DFT results

Formula	Symmetry	Functional	Result
Nb₃SeI₄Cl₃	P3m1	r²SCAN+rVV10	energy above the hull (EAH) 0.0 meV atom⁻¹; cohesive energy E_c 4.10 eV atom⁻¹; crystal density 5.21 g/cm³; formation energy with SOC -1.110 eV atom⁻¹
Ba₅Pt₂O₉(O₂)	C2/c	r2SCAN	energy above the hull (EAH) 3 meV atom⁻¹; cohesive energy E_c 4.92 eV atom⁻¹; crystal density 7.40 g/cm³; formation energy with SOC -2.004 eV atom⁻¹
(H₃O)SO₃Cl	Pnma	r²SCAN+rVV10	energy above the hull (EAH) 0.0 meV atom⁻¹; cohesive energy E_c 3.65 eV atom⁻¹; crystal density 2.06 g/cm³
Zr₃O₃N₂	Cmc2₁	r2SCAN	energy above the hull (EAH) 67 meV atom⁻¹; cohesive energy E_c 7.24 eV atom⁻¹; crystal density 5.05 g/cm³